Simulation summary

We ran DFT-r2SCAN on the (110) face of SiW (P213, No. 198) and found that its surface energy γ is 2.34 J/m^2.
When the (101) surface of Pd5Ag2Bi (I4/mmm) is calculated with DFT-r2SCAN, the surface energy γ is 1.30 J/m^2.
When the (102) face of MgTb2 (I4/mmm, No. 139) is calculated with DFT-r2SCAN, the surface energy γ is 0.99 J/m^2.
We ran DFT-r2SCAN on the (001) face of scheelite thorium germanate (terminated by 2 O over ThGe) and found that its surface energy γ is 1.08 J/m^2.
When the (102) face of Hg3S2Se (P42/mnm, No. 136) is calculated with r2SCAN+rVV10 (remark: perhaps lowered by a distortion), the surface energy γ is 0.25 J/m^2.
We ran DFT-PBEsol on the (10-12) face of γ-Ni31Si12 (spin-unpolarized) and found that its surface energy γ is 2.37 J/m^2.
When the (213) surface of AgCuHgSnTe4 (I-4) is calculated with r2SCAN+rVV10, the surface energy γ is 0.45 J/m^2.
We ran DFT-r2SCAN on the (010) face of Al12Fe7 (P-1, No. 2) and found that its surface energy γ is 1.74 J/m^2.
We ran DFT-PBEsol on the (001) surface of Ir3PtP2 (I41md) and found that its surface energy γ is 1.89 J/m^2.
We ran r2SCAN+rVV10 on the (001) face of S8Ta5 (C2/m, No. 12) (terminated by TaS over S) and found that its surface energy γ is 1.41 J/m^2.
When the (130) face of In2Lu2NiSn4 (Cmmm, No. 65) (spin-unpolarized) is calculated with DFT-PBEsol, the surface energy γ is 0.97 J/m^2.
When the (110) face of BiCsHg3 (I4mm, No. 107) is calculated with r2SCAN+rVV10 (remark: perhaps lowered by a distortion), the surface energy γ is 0.38 J/m^2.